Calculated properties

Ni16Ti6Si7 (space group Fm-3m)
functional: DFT-PBEsol
unit-cell volume: 1353 Å³
number of formula units Z: 4

InIr2Y (space group Fm-3m)
functional: DFT-r2SCAN
unit-cell volume: 290.7 Å³
number of atoms in the cell: 16
volume per atom: 18.17 Å³

Al3TiSc2 (space group P63/mmc)
functional: DFT-r2SCAN
unit-cell volume: 226.2 Å³
number of atoms in the cell: 12
volume per atom: 18.85 Å³

Ba2O (space group P4/nmm)
functional: rev-vdW-DF2
unit-cell volume: 240.3 Å³
number of atoms in the cell: 6

LiAlS2 (space group P-3m1)
functional: DFT-r2SCAN
unit-cell volume: 63.16 Å³
number of formula units Z: 1

TiZrO4 (space group I-4m2)
functional: DFT-PBE
unit-cell volume: 156.8 Å³
number of atoms in the cell: 12

ZrNbSTe3 (space group P3m1)
functional: rVV10
unit-cell volume (6 atoms): 163.8 Å³

NbTaAs2 (space group Pc)
functional: rev-vdW-DF2
unit-cell volume: 140.0 Å³
number of formula units Z: 2

Nb2W7S (space group P4/nmm)
functional: r2SCAN+rVV10
unit-cell volume (Z = 2): 322.6 Å³

Ga4Se3S (space group P3m1)
functional: PBE+D3(BJ)
unit-cell volume: 190.0 Å³
number of formula units Z: 1

Bi2MgSr2 (space group Ibam)
functional: DFT-PBE
unit-cell volume: 725.8 Å³
number of atoms in the cell: 20

Pb3TlSeS3 (space group Pm-3m)
functional: DFT-r2SCAN
unit-cell volume (8 atoms): 215.5 Å³

NaCl-type SnAs
functional: DFT-PBE
unit-cell volume: 195.2 Å³
number of atoms in the cell: 8

AgAuSn8 (space group C222)
functional: r2SCAN+SOC
unit-cell volume: 511.2 Å³
number of formula units Z: 2
volume per atom: 25.56 Å³

Al5PAs4 (space group Imm2)
functional: PET-MAD-S 1.6 (machine-learned potential)
unit-cell volume: 448.6 Å³
number of formula units Z: 2

Al2Co3Zr (space group P4/mmm)
functional: DFT-r2SCAN
unit-cell volume (6 atoms): 79.02 Å³
volume per atom: 13.17 Å³